Zr2ON2 [P1], native nitrogen interstitial, under the most favorable growth conditions for the defect by r2SCAN with HSE06 band edges (remark: further charges may be stable) -> formation energy for EF in the middle of the band gap 3.51 eV
Hg2P2Se6 [C2/c], fluorine substituting for selenium, Wyckoff site 8f, x = 0.21, y = 0.11, z = 0.16, optimal growth conditions for forming this defect by r2SCAN+rVV10 with HSE06 band edges -> formation energy for EF in the middle of the band gap 0.88 eV
Li2MgBr4 (lithium magnesium bromide) [Cmmm], europium substituting for lithium, under the most favorable growth conditions for the defect by r2SCAN with HSE06 band edges -> formation energy for EF in the middle of the band gap -0.10 eV
Cu2CdGeTe2Se2 [Fmm2], interstitial hydrogen atom, under the most favorable growth conditions for the defect by r2SCAN+rVV10 with HSE06 band edges -> formation energy for EF in the middle of the band gap 1.61 eV